Calculated properties

crystal, space group, system, functional, remark, result, expt.
CrNiAs, No. 189, -, r2SCAN, -, elastic modulus c11 231 GPa; elastic modulus c12 93.5 GPa; elastic modulus c13 98.3 GPa; elastic modulus c33 204 GPa; elastic modulus c44 73.1 GPa, -
BaZn2Sn2, P4/nmm, -, r2SCAN, -, real relative permittivity (n² − k²) at 633 nm 7.4; ε2 at 633 nm 23, -
Hf2IrSi2, P4/mbm, "(100) surface, 12.4 Å film", HSE06, doubtful, work function 3.9 eV, -
KAuS₅, No. 72, "nitrogen replacing sulfur, site 8j at 0.07 0.16 0", HSE06, -, trap level Et − Ev (1+/0) 0.93 eV; trap depth Ec − Et (1+/0) 1.68 eV; trap level Et − Ev (0/1-) 1.62 eV; trap depth Ec − Et (0/1-) 1.00 eV, -
Sn2P2O7, C2/c, -, r2SCAN+rVV10, -, E above hull 41 meV/atom; cohesive energy 5.15 eV/atom; mass density 4.19 g cm⁻³; E_form (SOC) -2.053 eV/atom, Sn2P2O7 (amorphous): density 4.009 g/cm³ (288.6 K)
ordered Sr₀.₅Ca₀.₅PdGa, No. 164, -, MACE-MPA-0 (machine-learned potential), without LO-TO splitting, maximum zone-center phonon frequency (no LO-TO splitting) 173 cm^-1, -
YPt₈Ag₃, No. 160, -, r2SCAN, -, average QTAIM atomic volume of Y 14.0 Å3; average QTAIM atomic volume of Pt 18.2 Å3; average QTAIM atomic volume of Ag 16.8 Å3, -
ScTa₂O₆, No. 150, -, r2SCAN, -, per-atom electron population of the occupied Sc(3d) states 1.2; barycentre of the filled part of the Sc 3d band referenced to the Fermi energy -6.55 eV; per-atom electron population of the occupied Ta(5d) states 2.5; barycentre of the filled part of the Ta 5d band referenced to the Fermi energy -6.85 eV; per-atom electron population of the occupied O(2p) states 4.9; barycentre of the filled part of the O 2p band referenced to the Fermi energy -6.37 eV, -
Li₂BaZrS₄, No. 121, -, r2SCAN, -, atomic volume 24 A^3/atom, -
B20 RuGe, -, -, BEEF-vdW, -, atomic volume 15 A^3/atom, -
MgPb3SnSe5, R3m, on the lattice of MgPb3SnS5, PET-OMAD-S (machine-learned potential), -, lowest optical phonon frequency at Γ (imaginary shown as negative) 42.19 cm^-1, -
CdV2O6, C2/m, -, HSE06, -, computed band gap 4.3 eV, -